Calculated properties

We ran DFT (r2SCAN) on CaScF₅ (C2/c) and found that its d_NN(Sc–F) is 1.97 angstrom and its d_NN(Ca–F) is 2.20 angstrom.

We ran DFT (r2SCAN) on Hf₃SnB (Cmcm) and found that its d_NN(Hf–B) is 2.34 angstrom and its d_NN(Hf–Sn) is 2.98 angstrom.

When Ti₂TaNb₂B₆ (Cmmm) is calculated with DFT (r2SCAN), the nearest-neighbour B–B distance is 1.81 angstrom, the d_NN(Ti–B) is 2.33 angstrom, the d_NN(Nb–B) is 2.39 angstrom and the d_NN(Ta–B) is 2.43 angstrom.

We ran DFT (r2SCAN) on Ca₂NiIrSn₄ (Amm2) and found that its d_NN(Ni–Sn) is 2.66 angstrom, its d_NN(Ir–Sn) is 2.73 angstrom, its d_NN(Ca–Ni) is 3.01 angstrom and its d_NN(Ca–Ir) is 3.03 angstrom.

We ran r2SCAN+U on Rh2O3(II)-type ferric oxide and found that its d_NN(Fe–O) is 1.96 angstrom.

We ran DFT (r2SCAN) on AgMg₂InS₄ (I4̄2m) and found that its d_NN(Mg–S) is 2.45 angstrom, its d_NN(In–S) is 2.47 angstrom and its d_NN(Ag–S) is 2.57 angstrom.

We ran r2SCAN+rVV10 on C₉H₈N₄O₂S (P1̄) and found that its d_NN(H–N) is 1.01 angstrom, its d_NN(C–H) is 1.08 angstrom, its d_NN(O–N) is 1.23 angstrom, its d_NN(C–N) is 1.30 angstrom, its nearest-neighbour C–C distance is 1.39 angstrom and its d_NN(C–S) is 1.74 angstrom.

We ran DFT (r2SCAN) on Mg₂Au₆Sn (C2/m) and found that its d_NN(Mg–Au) is 2.79 angstrom and its d_NN(Au–Sn) is 2.87 angstrom.

When Ni12Sn3Ge (P4/mmm) is calculated with DFT (r2SCAN), the d_NN(Ni–Ge) is 2.48 angstrom, the nearest-neighbour Ni–Ni distance is 2.48 angstrom and the d_NN(Ni–Sn) is 2.59 angstrom.

When Ca2Pt4ZnSb3 (P-4m2) is calculated with DFT (r2SCAN), the d_NN(Pt–Sb) is 2.57 angstrom, the d_NN(Pt–Zn) is 2.61 angstrom and the d_NN(Ca–Sb) is 3.41 angstrom.

We ran DFT (r2SCAN) on LaVSi3 (P63/mmc) and found that its nearest-neighbour Si–Si distance is 2.43 angstrom, its d_NN(V–Si) is 2.55 angstrom and its d_NN(La–Si) is 3.07 angstrom.

We ran DFT (r2SCAN) on YMg₄Al₂ (Cmmm) and found that its nearest-neighbour Al–Al distance is 2.47 angstrom, its d_NN(Mg–Al) is 2.80 angstrom and its d_NN(Y–Al) is 3.31 angstrom.

We ran DFT (r2SCAN) on Ag₃CrO₄Cl (P4/nmm) and found that its d_NN(Cr–O) is 1.66 angstrom, its d_NN(Ag–O) is 2.38 angstrom and its d_NN(Ag–Cl) is 2.52 angstrom.

We ran DFT (r2SCAN) on Ca₃Ga₄Ge₄ (C2/m) and found that its nearest-neighbour Ge–Ge distance is 2.49 angstrom, its d_NN(Ga–Ge) is 2.50 angstrom, its d_NN(Ca–Ge) is 3.03 angstrom and its d_NN(Ca–Ga) is 3.04 angstrom.

We ran r2SCAN+rVV10 on MgZnInBr₅ (C2/c) and found that its d_NN(Zn–Br) is 2.40 angstrom, its d_NN(Mg–Br) is 2.56 angstrom and its d_NN(In–Br) is 3.19 angstrom.

When TlBaVSe₄ (P2₁/m) is calculated with r2SCAN+rVV10, the d_NN(V–Se) is 2.25 angstrom, the d_NN(Ba–Se) is 3.25 angstrom and the d_NN(Tl–Se) is 3.31 angstrom.

When C₁₇H₁₅ClO₂ (P2₁) is calculated with r2SCAN+rVV10, the d_NN(C–H) is 1.08 angstrom, the d_NN(C–O) is 1.23 angstrom, the nearest-neighbour C–C distance is 1.35 angstrom and the d_NN(C–Cl) is 1.74 angstrom.

We ran DFT (r2SCAN) on Mg₄PdCu₃ (P4/mmm) and found that its d_NN(Mg–Cu) is 2.71 angstrom and its d_NN(Mg–Pd) is 2.72 angstrom.

We ran r2SCAN+rVV10 on Sr₈Sb₅Br (I4̄) and found that its d_NN(Sr–Sb) is 3.26 angstrom and its d_NN(Sr–Br) is 3.36 angstrom.

When CsFe(SeO₄)₂ (P3̄m1) is calculated with r2SCAN+U, the d_NN(Se–O) is 1.61 angstrom, the d_NN(Fe–O) is 1.99 angstrom and the d_NN(Cs–O) is 3.25 angstrom.

When NbW₃S₈ (Pmm2) is calculated with r2SCAN+rVV10, the d_NN(W–S) is 2.40 angstrom and the d_NN(Nb–S) is 2.44 angstrom.

We ran DFT (r2SCAN) on NbRhZn2 (Pmmn) and found that its nearest-neighbour Zn–Zn distance is 2.55 angstrom and its d_NN(Nb–Rh) is 2.57 angstrom.

We ran DFT (r2SCAN) on Ta₂PdPt (Cmmm) and found that its d_NN(Pd–Pt) is 2.80 angstrom and its nearest-neighbour Ta–Ta distance is 2.80 angstrom.

We ran DFT (r2SCAN) on MgRhPt₂B (P4/mmm) and found that its d_NN(Rh–B) is 2.05 angstrom, its d_NN(Pt–B) is 2.08 angstrom and its d_NN(Mg–Pt) is 2.92 angstrom.